r²SCAN run on hafnium titanium nickel antimonide (HfTi2Ni4Sb4) (No. 121) (remark: signs depend on the cell's orientation) finished: Pockels coefficient (r41) = 0.21 pm/V, Pockels coefficient (r63) = 0.14 pm/V
r2SCAN and r2SCAN+rVV10 run on S (P3221) (remark: signs depend on the cell's orientation) finished: Pockels coefficient (r11) = -0.28 pm/V, Pockels coefficient (r41) = -0.06 pm/V
r²SCAN run on KNaTeO3·3H2O (No. 159) (remark: signs depend on the cell's orientation) finished: Pockels coefficient (r13) = 1.05 pm/V, Pockels coefficient (r33) = 0.93 pm/V, Pockels coefficient (r51) = 0.87 pm/V, Pockels coefficient (r11) = -0.04 pm/V
r²SCAN run on zinc gallium tantalum nitride (Zn2GaTaN4) (No. 31) (remark: signs depend on the cell's orientation) finished: Pockels coefficient (r33) = 1.58 pm/V, Pockels coefficient (r51) = -1.34 pm/V, Pockels coefficient (r13) = -1.23 pm/V, Pockels coefficient (r23) = -1.19 pm/V, Pockels coefficient (r42) = -1.15 pm/V
r2SCAN and r2SCAN+rVV10 run on AgP3Se6 (No. 5) (remark: signs depend on the cell's orientation) finished: Pockels coefficient (r12) = -0.62 pm/V, Pockels coefficient (r63) = -0.15 pm/V
r²SCAN run on Y4Zr3O12 (P1) (remark: signs depend on the cell's orientation) finished: Pockels coefficient (r61) = 0.89 pm/V, Pockels coefficient (r31) = 0.70 pm/V, Pockels coefficient (r51) = -0.65 pm/V, Pockels coefficient (r33) = 0.50 pm/V, Pockels coefficient (r52) = -0.48 pm/V, Pockels coefficient (r63) = -0.43 pm/V
r²SCAN run on CsAsF4 (No. 4) (remark: signs depend on the cell's orientation) finished: Pockels coefficient (r61) = -0.27 pm/V, Pockels coefficient (r52) = -0.13 pm/V
r²SCAN run on MgZnSnF6 (P312) (remark: signs depend on the cell's orientation) finished: Pockels coefficient (r22) = 0.55 pm/V, Pockels coefficient (r41) = -0.18 pm/V